Simulation summary

Ge3Si11C2 (space group Cm) by DFT-PBEsol => conventional cell volume 566.5 Å³, number of atoms in the cell 32
Mo2W2Se7S (space group Cm) by r2SCAN+D3(BJ) => unit cell volume (24 atoms) 484.3 Å³
Al2YBiO6 (space group Cm, no. 8) by DFT-r2SCAN => unit cell volume 231.4 Å³, number of formula units Z 2, volume per atom 11.57 Å³
VNi (space group P4/mmm, no. 123) by PET-OMat-S (machine-learned potential) => unit cell volume 23.71 Å³, number of atoms in the cell 2